BiZn2VO6 [P-1, no. 2], Sn-on-Bi substitution, in the growth that favours it most | r²SCAN with HSE06 band edges (remark: further charges may be stable) | defect formation energy at the valence band maximum (q = +1): -0.84 eV | defect formation energy at the valence band maximum (q = 0): 1.53 eV | defect formation energy at the valence band maximum (q = -1): 3.80 eV
AgNb3O8 [Ibam], interstitial O, in equilibrium with the phases into which the crystal would decompose | r²SCAN with HSE06 band edges (remark: further charges may be stable) | defect formation energy at the valence band maximum (q = 0): 1.91 eV | defect formation energy at the valence band maximum (q = -2): 5.18 eV
Bi2Al4O9 [Pbam], Cl on O's site, site 2d at 0 0.5 0.5, in the growth that favours it most | r²SCAN with HSE06 band edges (remark: further charges may be stable) | defect formation energy at the valence band maximum (q = +1): -0.31 eV | defect formation energy at the valence band maximum (q = 0): 3.38 eV | defect formation energy at the valence band maximum (q = -1): 7.64 eV
gallium(II) sulfide [R-3m, no. 166], N-on-S substitution, in the growth that favours it most | r²SCAN+rVV10 with HSE06 band edges | defect formation energy at the valence band maximum (q = 0): 2.20 eV | defect formation energy at the valence band maximum (q = -1): 2.61 eV